## ULa2Sr3As6 (C2/m)
r2SCAN+rVV10 results
hull distance: 40 meV/atom
cohesive energy (E_coh): 4.66 eV/atom
density ρ: 5.86 g/cc
SOC-corrected formation energy: -1.462 eV/atom

## AgBa3 (Cmcm)
DFT (r2SCAN) results
hull distance: 9 meV/atom
cohesive energy (E_coh): 2.37 eV/atom
density ρ: 4.29 g/cc

## UMgPb2O6 (P21/c)
DFT (r2SCAN) results
hull distance: 40 meV/atom
cohesive energy (E_coh): 5.40 eV/atom
density ρ: 9.09 g/cc
SOC-corrected formation energy: -2.377 eV/atom

## C10H10O5Pb (P-1)
r2SCAN+rVV10 results
hull distance: 117 meV/atom
cohesive energy (E_coh): 5.03 eV/atom
density ρ: 2.78 g/cc
SOC-corrected formation energy: -0.489 eV/atom

## CrCu3Li4O8 (R-3m)
r2SCAN+U results
hull distance: 67 meV/atom
density ρ: 4.81 g/cc

## C17H15IO2S (P-1)
r2SCAN+rVV10 results
hull distance: 198 meV/atom
cohesive energy (E_coh): 4.98 eV/atom
density ρ: 1.86 g/cc
SOC-corrected formation energy: -0.082 eV/atom

## Co2CuRb4O7 (P-1)
r2SCAN+U results
hull distance: 66 meV/atom
density ρ: 3.86 g/cc

## SrY2Si3O10 (P21/m)
DFT (r2SCAN) results
hull distance: 9 meV/atom
cohesive energy (E_coh): 6.71 eV/atom
density ρ: 4.01 g/cc